First-principles data

According to a calculation of masses (PBEsol's bands fitted to HSE06's, with spin-orbit coupling), Al3MgTe4I in P3m1, No. 156 (carriers: electrons) has an effective mass m* of electrons along the axis of smallest mass from the HSE06 hybrid functional of 0.29 m0, a HSE06 electron effective mass along the heaviest direction of 3.65 m0, a HSE06 electron DOS mass of 2.07 m0, an assured electron density-of-states effective mass (HSE06) of 2.07 m0, a HSE06 conduction-band complexity factor of 10.9 and an assured electron complexity factor (HSE06) of 10.9.